First-principles data

formula	symmetry	case	method	result
La$_{2}$NiP	P2$_{1}$/m	(100) face, slab: large	the study of adsorption in BEEF-vdW (on RPBE's structures)	standard deviation of the hydrogen adsorption energy over the BEEF-vdW ensemble 0.08 eV; standard deviation of the sulfur adsorption energy over the BEEF-vdW ensemble 0.19 eV; BEEF-vdW ensemble standard deviation of E$_{ads}$(H) − E$_{ads}$(S) 0.18 eV
Ti$_{2}$CuAuSi$_{2}$	Immm	(112) face	the study of adsorption in BEEF-vdW (on RPBE's structures)	standard deviation of the hydrogen adsorption energy over the BEEF-vdW ensemble 0.06 eV